Simulation summary

When orthorhombic Ca2 Fe1 O3 (Immm) is calculated with PBEsol+SOC (remark: not the ground state), the net magnetic moment is 0.00 μB per formula unit.

When monoclinic Ag4 Ge2 Hg1 S7 (Cc) is calculated with DFT-r2SCAN, the net magnetic moment is 0.00 μB per formula unit.

We ran DFT-r2SCAN on tetragonal Lu2 O5 Sr1 Zn1 (I4/mcm) and found that its net magnetic moment is 0.00 μB per formula unit.

We ran DFT-r2SCAN on Ba2MnReO6 (Fm-3m) and found that its net magnetic moment is 4.0 μB per formula unit.

When CaMn2B2O6 (I4/mcm) is calculated with PBE+U, the net magnetic moment is 0.00 μB per formula unit.

When GdInO3 (P63cm) is calculated with DFT-r2SCAN (remark: the magnetic order is undecided), the net magnetic moment is 2.33 μB per formula unit.

When LiTl2FeCl6 (Fm-3m) is calculated with r2SCAN+U+rVV10, the net magnetic moment is 0.00 μB per formula unit.

When orthorhombic Nb1 Pt3 (Pmmn) is calculated with r2SCAN+rVV10, the net magnetic moment is 0.00 μB per formula unit.

When tetragonal Co1 Sc2 (I4/mcm) is calculated with DFT-r2SCAN, the net magnetic moment is 0.00 μB per formula unit.

We ran r2SCAN+rVV10 on monoclinic Cr2 F9 Li7 O2 (C2/m) and found that its net magnetic moment is 0.00 μB per formula unit.

We ran r2SCAN+rVV10 on orthorhombic Au3 Bi5 Cs2 (Ibam) and found that its net magnetic moment is 0.00 μB per formula unit.

We ran DFT-r2SCAN on hexagonal Ca2 N2 Y1 (P63/mmc) and found that its net magnetic moment is 0.00 μB per formula unit.

When CsCdTl3 (I-4m2) is calculated with DFT-r2SCAN, the net magnetic moment is 0.00 μB per formula unit.

We ran DFT-PBEsol on EuMoCoP2 (I-4m2) (remark: another spin order may be lower) and found that its net magnetic moment is 6.82 μB per formula unit.

We ran r2SCAN+rVV10 on monoclinic Cl4 Cs2 F2 Th1 (C2/m) and found that its net magnetic moment is 0.00 μB per formula unit.

When trigonal F6 Li1 Pd1 V1 (P-31c) is calculated with DFT-r2SCAN, the net magnetic moment is 0.00 μB per formula unit.

When ThZr6Ni7In3PbBi3 (R3) is calculated with DFT-r2SCAN, the net magnetic moment is 0.00 μB per formula unit.

We ran PBEsol+U on rhombohedral B2 O6 Sn1 V1 (R-3) (remark: other calculations of this phase find no net moment) and found that its net magnetic moment is 1.0 μB per formula unit.

We ran DFT-r2SCAN on rhombohedral F6 Os1 Ra1 (R-3m) and found that its net magnetic moment is 2.0 μB per formula unit.

We ran DFT-r2SCAN on Lu2FeZnO6 (R-3) (remark: another spin order may be lower) and found that its net magnetic moment is 4.0 μB per formula unit.

When Nb6InSi (P-4) is calculated with DFT-r2SCAN, the net magnetic moment is 0.00 μB per formula unit.

When orthorhombic Cr1 Mn1 O4 (Cmmm) is calculated with DFT-PBEsol (remark: other calculations of this phase find no net moment), the net magnetic moment is 0.93 μB per formula unit.

We ran DFT-PBE on Ta2CoC2 (P4/mnc) and found that its net magnetic moment is 0.00 μB per formula unit.

We ran DFT-r2SCAN on Cr3Te (Fm-3m) (remark: another spin order may be lower) and found that its net magnetic moment is 3.16 μB per formula unit.